K2Nb3SbO11 (P1, no. 1) by r2SCAN => unit-cell volume (Z = 1) 212.8 Å³, volume per atom 12.52 Å³
iron zinc antimonide (FeZnSb2) (P-3m1, no. 164) by PET-OMat-S (machine-learned potential) => cell volume (Z = 1) 78.36 Å³
In4Ga3Sb3As4 (R3m, no. 160) by PET-OMAD-S (machine-learned potential) => unit cell volume (hexagonal axes, Z = 3) 1195 Å³
intermetallic Mo4Rh5Zn (P4/mmm, no. 123) by r2SCAN => unit cell volume (10 atoms) 142.7 Å³, volume per atom 14.27 Å³